| Formula | Space group | System | Functional | Remark | Result |
|---|---|---|---|---|---|
| Sr4CaF10 | I4/m | holes | HSE06 with spin–orbit coupling | - | S (900 K, doping 1e+18 cm⁻³) 944 μV/K; S (900 K, doping 1e+19 cm⁻³) 746 μV/K; S (900 K, doping 1e+20 cm⁻³) 548 μV/K; S (900 K, doping 1e+21 cm⁻³) 351 μV/K |
| BiGaRh2S6 | P21/m | holes | r2SCAN with spin–orbit coupling | The undoped crystal's own electrons and holes change the coefficient by 10 μV/K or more up to 10¹⁸ per cm³ at 600 K and up to 10¹⁹ at 900 K, and the second set's often at heavier doping and lower temperature too. Those values hang on the gap, and on giving electrons and holes the same relaxation time. r2SCAN usually makes a gap too narrow. HSE06 gives these bands a gap of 1.55 eV | S (900 K, doping 1e+18 cm⁻³) 57 μV/K; S (900 K, doping 1e+19 cm⁻³) 410 μV/K; S (900 K, doping 1e+20 cm⁻³) 288 μV/K; S (900 K, doping 1e+21 cm⁻³) 121 μV/K |
| BaBiNbO₆ | P3̄1c, no. 163 | n-type carriers | r2SCAN with spin–orbit coupling | - | S (900 K, doping 1e+18 cm⁻³) -652 μV/K; S (900 K, doping 1e+19 cm⁻³) -453 μV/K; S (900 K, doping 1e+20 cm⁻³) -257 μV/K; S (900 K, doping 1e+21 cm⁻³) -75 μV/K |
| BaRh₂B₂ | I4/mmm, no. 139 | n-type carriers | r2SCAN with spin–orbit coupling | The undoped crystal's own electrons and holes change the coefficient by 10 μV/K or more up to 10²¹ per cm³ at 300 K, up to 10²¹ at 600 K and up to 10²¹ at 900 K, and the second set's often at heavier doping and lower temperature too. Those values, of which some even have their sign reversed, hang on the overlap, and on giving electrons and holes the same relaxation time. r2SCAN can close a real gap | S (900 K, doping 1e+18 cm⁻³) 16 μV/K; S (900 K, doping 1e+19 cm⁻³) 16 μV/K; S (900 K, doping 1e+20 cm⁻³) 15 μV/K; S (900 K, doping 1e+21 cm⁻³) 3 μV/K |
| TlDySe₂ | R3̄m, no. 166 | p-type conduction | hybrid DFT (HSE06) | - | S (900 K, doping 1e+18 cm⁻³) 479 μV/K; S (900 K, doping 1e+19 cm⁻³) 285 μV/K; S (900 K, doping 1e+20 cm⁻³) 120 μV/K |
| MgHg2S3 | Cmc21 | electrons | r2SCAN with spin–orbit coupling | - | S (900 K, doping 1e+18 cm⁻³) -410 μV/K; S (900 K, doping 1e+19 cm⁻³) -221 μV/K; S (900 K, doping 1e+20 cm⁻³) -82 μV/K |
| Er₂NiAs₂ | P6₃/mmc, no. 194 | n-type carriers | r2SCAN with spin–orbit coupling | The undoped crystal's own electrons and holes change the coefficient by 10 μV/K or more up to 10²¹ per cm³ at 300 K, up to 10²¹ at 600 K and up to 10²¹ at 900 K, and the second set's often at heavier doping and lower temperature too. Those values hang on the overlap, and on giving electrons and holes the same relaxation time. r2SCAN can close a real gap. In the DFT code and without spin-orbit coupling, HSE06 gives these bands no gap | S (900 K, doping 1e+18 cm⁻³) -25 μV/K; S (900 K, doping 1e+19 cm⁻³) -25 μV/K; S (900 K, doping 1e+20 cm⁻³) -26 μV/K; S (900 K, doping 1e+21 cm⁻³) -35 μV/K |
| beta-hafnium molybdate | - | n-type carriers | HSE06 with spin–orbit coupling | - | S (900 K, doping 1e+18 cm⁻³) -744 μV/K; S (900 K, doping 1e+19 cm⁻³) -546 μV/K; S (900 K, doping 1e+20 cm⁻³) -350 μV/K; S (900 K, doping 1e+21 cm⁻³) -167 μV/K |
| yttrium hafnate pyrochlore | - | p-type conduction | HSE06 with spin–orbit coupling | - | S (900 K, doping 1e+18 cm⁻³) 800 μV/K; S (900 K, doping 1e+19 cm⁻³) 601 μV/K; S (900 K, doping 1e+20 cm⁻³) 404 μV/K; S (900 K, doping 1e+21 cm⁻³) 210 μV/K |
| Cu₂ZnGeTe₂S₂ | C2, no. 5 | n-type carriers | HSE06 with spin–orbit coupling | - | S (900 K, doping 1e+18 cm⁻³) -534 μV/K; S (900 K, doping 1e+19 cm⁻³) -366 μV/K; S (900 K, doping 1e+20 cm⁻³) -186 μV/K; S (900 K, doping 1e+21 cm⁻³) -70 μV/K |
| layered perovskite NaYTiO₄ | Pbcm, no. 57 | p-type conduction | HSE06 with spin–orbit coupling | - | S (900 K, doping 1e+18 cm⁻³) 775 μV/K; S (900 K, doping 1e+19 cm⁻³) 577 μV/K; S (900 K, doping 1e+20 cm⁻³) 382 μV/K; S (900 K, doping 1e+21 cm⁻³) 212 μV/K |
| monoclinic nickel diphosphide | - | n-type carriers | r2SCAN with spin–orbit coupling | The undoped crystal's own electrons and holes change the coefficient by 10 μV/K or more up to 10¹⁸ per cm³ at 600 K and up to 10¹⁹ at 900 K, and the second set's often at heavier doping and lower temperature too. Those values hang on the gap, and on giving electrons and holes the same relaxation time. r2SCAN usually makes a gap too narrow | S (900 K, doping 1e+18 cm⁻³) -184 μV/K; S (900 K, doping 1e+19 cm⁻³) -240 μV/K; S (900 K, doping 1e+20 cm⁻³) -228 μV/K; S (900 K, doping 1e+21 cm⁻³) -122 μV/K |
| ZnGa₂TeSe₃ | P1, no. 1 | n-type carriers | r2SCAN with spin–orbit coupling | - | S (900 K, doping 1e+18 cm⁻³) -510 μV/K; S (900 K, doping 1e+19 cm⁻³) -318 μV/K; S (900 K, doping 1e+20 cm⁻³) -162 μV/K |
| Ba2BiSbO6 | Fm-3m | electrons | r2SCAN with spin–orbit coupling | - | S (900 K, doping 1e+18 cm⁻³) -640 μV/K; S (900 K, doping 1e+19 cm⁻³) -443 μV/K; S (900 K, doping 1e+20 cm⁻³) -251 μV/K; S (900 K, doping 1e+21 cm⁻³) -97 μV/K |
| rock salt scandium antimonide | Fm3̄m, no. 225 | p-type conduction | HSE06 with spin–orbit coupling | - | S (900 K, doping 1e+18 cm⁻³) -15 μV/K; S (900 K, doping 1e+19 cm⁻³) -15 μV/K; S (900 K, doping 1e+20 cm⁻³) -14 μV/K; S (900 K, doping 1e+21 cm⁻³) -1 μV/K |
| Ge₃AsP₂ | C2/m, no. 12 | n-type carriers | HSE06 with spin–orbit coupling | - | S (900 K, doping 1e+18 cm⁻³) -684 μV/K; S (900 K, doping 1e+19 cm⁻³) -516 μV/K; S (900 K, doping 1e+20 cm⁻³) -325 μV/K |
| CaZnSi | P63/mmc | electrons | r2SCAN with spin–orbit coupling | The undoped crystal's own electrons and holes change the coefficient by 10 μV/K or more up to 10²¹ per cm³ at 300 K, up to 10²¹ at 600 K and up to 10²¹ at 900 K, and the second set's often at heavier doping and lower temperature too. Those values hang on the overlap, and on giving electrons and holes the same relaxation time. r2SCAN can close a real gap. HSE06 gives these bands no gap | S (900 K, doping 1e+18 cm⁻³) -25 μV/K; S (900 K, doping 1e+19 cm⁻³) -26 μV/K; S (900 K, doping 1e+20 cm⁻³) -34 μV/K; S (900 K, doping 1e+21 cm⁻³) -76 μV/K |
| NiSi₃P₄ | I4̄2m, no. 121 | p-type conduction | HSE06 with spin–orbit coupling | - | S (900 K, doping 1e+18 cm⁻³) 344 μV/K; S (900 K, doping 1e+19 cm⁻³) 504 μV/K; S (900 K, doping 1e+20 cm⁻³) 321 μV/K; S (900 K, doping 1e+21 cm⁻³) 153 μV/K |
| Ti3Sn7O20 | Cmmm | holes | r2SCAN with spin–orbit coupling | - | S (900 K, doping 1e+18 cm⁻³) 701 μV/K; S (900 K, doping 1e+19 cm⁻³) 503 μV/K; S (900 K, doping 1e+20 cm⁻³) 307 μV/K; S (900 K, doping 1e+21 cm⁻³) 133 μV/K |
| La₂ZnO₄ | C2/m, no. 12 | n-type carriers | r2SCAN with spin–orbit coupling | - | S (900 K, doping 1e+18 cm⁻³) -566 μV/K; S (900 K, doping 1e+19 cm⁻³) -369 μV/K; S (900 K, doping 1e+20 cm⁻³) -182 μV/K; S (900 K, doping 1e+21 cm⁻³) -39 μV/K |
| PbSnTe₂ | P4/mmm, no. 123 | n-type carriers | HSE06 with spin–orbit coupling | - | S (900 K, doping 1e+18 cm⁻³) 19 μV/K; S (900 K, doping 1e+19 cm⁻³) -13 μV/K; S (900 K, doping 1e+20 cm⁻³) -108 μV/K |
| C₂H₁₀Li₂N₂O₈S₂ | C2/c, no. 15 | n-type carriers | r2SCAN with spin–orbit coupling | - | S (900 K, doping 1e+18 cm⁻³) -643 μV/K; S (900 K, doping 1e+19 cm⁻³) -445 μV/K; S (900 K, doping 1e+20 cm⁻³) -250 μV/K; S (900 K, doping 1e+21 cm⁻³) -81 μV/K |
| Tl₂Sr(SeO₄)₂ | R3̄m, no. 166 | n-type carriers | r2SCAN with spin–orbit coupling | - | S (900 K, doping 1e+18 cm⁻³) -645 μV/K; S (900 K, doping 1e+19 cm⁻³) -447 μV/K; S (900 K, doping 1e+20 cm⁻³) -257 μV/K; S (900 K, doping 1e+21 cm⁻³) -115 μV/K |
| 21R-silicon carbide | - | p-type conduction | r2SCAN with spin–orbit coupling | - | S (900 K, doping 1e+20 cm⁻³) 348 μV/K; S (900 K, doping 1e+21 cm⁻³) 165 μV/K |